| Compound | Symmetry | Functional | Calculated energy gap [eV] | experimental value |
|---|---|---|---|---|
| Eu1 K1 S4 Si1 | P21/m | HSE06 hybrid DFT | 0.31 | Eu1 K1 S4 Si1 (monoclinic): band gap 1.72 eV |